DFT results

1. thortveitite-type Zn2P2O7, Li incorporated on the Zn sublattice: DD-RSH-CAM (remark: further charges may be stable) E(−1/0) - E_VBM 2.17 eV, E_CBM - E(−1/0) 6.08 eV